Computed values

1. Ca5Mg2Ni2 [Cmce]: r2SCAN ε1 at 633 nm -7.6, ε2 at 633 nm 10
2. trirutile LiNbWO6(110) slab, top layer O, then 2 O, from the bulk band edges: HSE06 surface ionization potential 8.5 eV
3. LuRuZn2 [I4/mmm]: PET-OMAD-S (machine-learned potential) lowest optical phonon frequency at Γ (imaginary shown as negative) 111.7 1/cm
4. film of Lu2SiO5(10-1) [C2/c] on HfSiO4(100) [I4_1/amd]: r2SCAN+rVV10 interfacial work of separation 1.11 J/m2, shortest interatomic distance across the interface 2.06 angstrom, interface dipole barrier 0.0359 eV
5. NH4At [Imm2]: r2SCAN+D3(BJ) lowest optical phonon frequency at Γ (imaginary shown as negative) -111.3 1/cm, mean high-frequency relative permittivity 3.155, zero-frequency electronic refractive index (directional average) 1.776
6. Nb4SnGeC2 [P-6m2]: r2SCAN Fermi-level density of states 0.49 per eV per atom
7. Li6CuV2O6F3 [P-1]: r2SCAN+U B0 106 GPa
8. InRuF6 [C2/m]: r2SCAN+rVV10 ratio of bulk modulus to shear modulus 2.33, P-wave velocity VP 4.04 km/s, transverse speed of sound 2.11 km/s, average speed of sound 2.36 km/s, θD 298 K, amorphous limit of the lattice thermal conductivity 0.83 W m-1 K-1
9. KTiCl4 [C2/c]: r2SCAN+U+rVV10 c-axis hole effective mass 2.0 mₑ, hole eff. mass (b direction) 11 mₑ, hole effective mass along a* 16 mₑ
10. InAl4P4Sb [R3m], +3% strain along [11-20], no Poisson relaxation: LDA computed direct band gap 0.551 eV
11. monoclinic Ba2BiTaO6: r2SCAN EFG tensor eigenvalue Vzz for Ba -5.28 ×10²¹ V/m², asymmetry parameter of the electric field gradient at Ba 0.69, magnitude of the Ba quadrupole coupling constant 30.1 MHz, Ba NQR frequency ν_NQR (highest line) 16.2 MHz, EFG tensor eigenvalue Vzz for Bi -0.73 ×10²¹ V/m², asymmetry parameter of the electric field gradient at Bi 0.98
12. alpha-W: PBEsol + SOC resistivity temperature coefficient α at 300 K 0.37 % per K, volume resistivity at 77 K 0.72 uOhm cm, resistivity of a 8 nm nanowire along the most favorable of the three axes at 300 K 18 uOhm cm, current-weighted electron mean free path at 300 K 19 nm, Drude momentum relaxation time at 300 K 18 fs, electronic contribution to the thermal conductivity at 300 K (Wiedemann–Franz law) 140 W m-1 K-1